Calculated properties

Sr2Cu(OH)6 [P21/c] by r²SCAN => conventional cell volume (Z = 2) 284.7 Å³
Zr3C [P6322] by GGA-PBE => unit cell volume (8 atoms) 152.5 Å³
RhCo2NiAl4 [R-3m] by GGA-PBEsol => volume of the conventional unit cell (hexagonal axes) 286.6 Å³, number of formula units Z 3, volume per atom 11.94 Å³
NaMgF<sub>3</sub> (sodium magnesium fluoride) [Pnma] by RPBE => volume of the unit cell (Z = 4) 249.0 Å³
Bi2In2Te5S [Pm] by LDA => volume of the unit cell (10 atoms) 298.3 Å³
CsRb3InHf2ZrSbO12 [P3m1] by r²SCAN => unit cell volume 304.3 Å³, number of atoms in the cell 21
B5 In1 N6 [Cm] by r²SCAN => unit cell volume (24 atoms) 188.8 Å³
BeW<sub>2</sub>N<sub>4</sub> (beryllium tungsten nitride) [R3m] by r²SCAN => cell volume V (hexagonal axes) 192.8 Å³, number of formula units Z 3, volume per atom 9.180 Å³